tetragonal strontium titanium hafnium oxide Sr2TiHfO6 in I4/m; MACE-MPA-0 (machine-learned potential); conventional cell volume: 261.7 Å³; number of formula units Z: 2
orthorhombic barium strontium titanium oxide Ba5SrTi4O14 in Amm2; rigid-ion Morse (force field); conventional cell volume: 676.7 Å³; number of formula units Z: 2
tetragonal Sc-Cu-Al compound Sc3Cu2Al in P4/mmm; r2SCAN-L; conventional cell volume: 106.5 Å³; number of atoms in the cell: 6
K2AlInO4 in P2/m; LDA; conventional cell volume: 99.41 Å³; number of formula units Z: 1
orthorhombic Cs2GeCl3Br in Fmm2; GAM; conventional cell volume (28 atoms): 1047 Å³
Na2LiAgBe4Sb4 in C2/m; PET-OMat-S (machine-learned potential); conventional cell volume (24 atoms): 495.6 Å³
Sc3GeS2 in Immm; r²SCAN; conventional cell volume (12 atoms): 226.1 Å³
CdIn2HfO6 in P-6m2; SevenNet-0 (machine-learned potential); conventional cell volume: 140.9 Å³; number of atoms in the cell: 10; volume per atom: 14.09 Å³
monoclinic Ca-Pd-Ag compound Ca2Pd2Ag in C2/m; optPBE-vdW; conventional cell volume: 224.0 Å³; number of formula units Z: 2
trigonal barium beryllium oxide Ba2Be3O5 in P321; r2SCAN+rVV10; conventional cell volume: 135.8 Å³; number of atoms in the cell: 10
hexagonal La-Cu-Ni compound LaCu2Ni3 in P6/mmm; GGA-PBEsol; conventional cell volume (Z = 1): 85.39 Å³
tetragonal Cr2WMoBa4O12 in I4/mmm; MACE-MPA-0 (machine-learned potential) (remark: not the ground state); conventional cell volume: 550.0 Å³; number of atoms in the cell: 40